First-principles data

| formula | space group | system | functional | least direct gap by G0W0 from r2SCAN [eV] | excess of the least direct gap over the band gap by G0W0 from r2SCAN [eV] |
|---|---|---|---|---|---|
| MgZn2S3 | Cmc2_1 | start: r²SCAN | G₀W₀@r2SCAN | 4.28 | 0.00 |
| ordered BeGeAs1.5P0.5 | C2 | start: r²SCAN | G₀W₀@r2SCAN | 1.89 | 0.37 |